Calculated properties

* Cu2Ba3O4F2 in I4/mmm: r2SCAN r.m.s. amplitude of thermal vibration of Ba along the c-axis at T = 298 K 0.085 angstrom, r.m.s. amplitude of thermal vibration of Ba transverse to the c-axis at T = 298 K 0.081 angstrom, r.m.s. amplitude of thermal vibration of Cu along the c-axis at T = 298 K 0.088 angstrom, r.m.s. amplitude of thermal vibration of Cu transverse to the c-axis at T = 298 K 0.066 angstrom, r.m.s. amplitude of thermal vibration of O along the c-axis at T = 298 K 0.112 angstrom, r.m.s. amplitude of thermal vibration of O transverse to the c-axis at T = 298 K 0.080 angstrom